DFT results

We ran r2SCAN on Nb6RhPd [I4/mmm] and found that its unit cell volume (16 atoms) is 273.8 Å³.
When BeB2C2 [P-42_1m, #113] is calculated with r2SCAN, the cell volume V (10 atoms) is 62.70 Å³ and the volume per atom is 6.270 Å³.
We ran SG4 on ScInSb2Te6 [Imm2] and found that its unit cell volume is 595.0 Å³, its number of formula units Z is 2 and its volume per atom is 29.75 Å³.
We ran LDA on FeRu3 [I4/mmm, #139] and found that its unit cell volume is 99.14 Å³, its number of formula units Z is 2 and its volume per atom is 12.39 Å³.
When AgHg2GaSe2S2 [P1, #1] is calculated with PBEsol, the unit-cell volume is 399.5 Å³ and the number of atoms in the cell is 16.
We ran r2SCAN+rVV10 on ScGa2O3(OH)3 [Cm, #8] and found that its cell volume (Z = 2) is 222.7 Å³.
When HfNb2Sb [Cmcm, #63] is calculated with r2SCAN, the unit cell volume (Z = 4) is 320.8 Å³.
When Cu2SnS2Se [Cmc21] is calculated with PET-OMat-S (machine-learned potential), the cell volume (Z = 4) is 517.4 Å³ and the volume per atom is 21.56 Å³.
When 1T-HfSe2 [P-3m1] is calculated with LDA, the volume of the conventional unit cell (3 atoms) is 70.03 Å³.
We ran r2SCAN on tribasic sodium phosphate [R3c, #161] and found that its volume of the conventional unit cell (hexagonal axes, Z = 6) is 586.1 Å³.
When Hf2TiS5Se [Cm, #8] is calculated with PET-OMAD-S+D3(BJ) (machine-learned potential), the volume of the unit cell is 351.8 Å³, the number of formula units Z is 2 and the volume per atom is 19.54 Å³.
When ZrMo2O8 [P-3m1] is calculated with PBE+D3(BJ), the volume of the conventional unit cell is 177.2 Å³ and the number of formula units Z is 1.
When Re2SiGe [P2_1, #4] is calculated with r2SCAN+SOC, the cell volume is 113.1 Å³, the number of formula units Z is 2 and the volume per atom is 14.14 Å³.
When Hf2Ir [I4/mmm, #139] is calculated with optPBE-vdW, the cell volume (6 atoms) is 113.9 Å³ and the volume per atom is 18.98 Å³.
When Au2AgZn [Pm, #6] is calculated with LDA, the volume of the unit cell (4 atoms) is 63.03 Å³.
We ran PBEsol on Li2SbNbO6 [R-3, #148] and found that its volume of the unit cell (hexagonal axes, Z = 3) is 315.4 Å³ and its volume per atom is 10.51 Å³.
When In3AlP4 [R3m, #160] is calculated with GFN1-xTB (tight binding), the unit cell volume (hexagonal axes) is 602.8 Å³ and the number of formula units Z is 3.
When Nb2IrPd2 [Immm] is calculated with r2SCAN, the volume of the unit cell is 157.2 Å³ and the number of atoms in the cell is 10.
When LiMnGa2O5 [C2/m, #12] is calculated with r2SCAN+U, the conventional cell volume (36 atoms) is 367.6 Å³.
We ran r2SCAN on TaNi4Al5 [P4/mmm, #123] and found that its volume of the conventional unit cell (Z = 1) is 126.7 Å³.
We ran r2SCAN on ScCoRhGa4 [P4/mmm, #123] and found that its unit cell volume (Z = 1) is 105.4 Å³ and its volume per atom is 15.06 Å³.
When cotunnite-type barium hydride is calculated with PBEsol, the volume of the conventional unit cell is 213.4 Å³, the number of formula units Z is 4 and the volume per atom is 17.79 Å³.
We ran HSEsol on C15 LaRu2 [Fd-3m] and found that its volume of the conventional unit cell is 441.1 Å³ and its number of atoms in the cell is 24.
When FrYO2 [P6_3/mmc, #194] is calculated with PET-MAD-S 1.6 (machine-learned potential), the cell volume V is 157.0 Å³ and the number of atoms in the cell is 8.